r2SCAN gives SrCaZn in P4/nmm a real part of the dielectric function at 633 nm of -11 and an imaginary part of the relative permittivity at 633 nm of 7.2.
r2SCAN predicts that LaPdPtSi in P4/nmm has a real part of the dielectric function at 633 nm of 4.6 and an imaginary part of the relative permittivity at 633 nm of 14.
r2SCAN gives orthorhombic Nb3WRe in #63 a real part of the dielectric function at 633 nm of -2.6 and an imaginary part of the relative permittivity at 633 nm of 28.
r2SCAN gives rhombohedral SrMgAu4Al2 in #166 a real part of the dielectric function at 633 nm of -14 and an imaginary part of the relative permittivity at 633 nm of 15.
r2SCAN gives orthorhombic Pd6Au5In in #71 a real part of the dielectric function at 633 nm of -8.5 and an imaginary part of the relative permittivity at 633 nm of 18.
r2SCAN gives tetragonal ScNiPt2 in #123 a real part of the dielectric function at 633 nm of 10 and an imaginary part of the relative permittivity at 633 nm of 33.
r2SCAN predicts that ScZnAl2 in P4/mmm has a real part of the dielectric function at 633 nm of 7.7 and an imaginary part of the relative permittivity at 633 nm of 28.
r2SCAN predicts that hexagonal CaY2Ag6 in #191 has a real part of the dielectric function at 633 nm of -12 and an imaginary part of the relative permittivity at 633 nm of 10.
r2SCAN gives orthorhombic Na3Pt9B5 in #63 a real part of the dielectric function at 633 nm of -0.69 and an imaginary part of the relative permittivity at 633 nm of 19.
r2SCAN gives tetragonal RuRh2In4 in #139 a real part of the dielectric function at 633 nm of -3.3 and an imaginary part of the relative permittivity at 633 nm of 20.
r2SCAN gives cubic AuIn7 in #225 a real part of the dielectric function at 633 nm of -38 and an imaginary part of the relative permittivity at 633 nm of 18.
r2SCAN gives tetragonal La2Rh4ZnGa3 in #115 a real part of the dielectric function at 633 nm of 1.1 and an imaginary part of the relative permittivity at 633 nm of 21.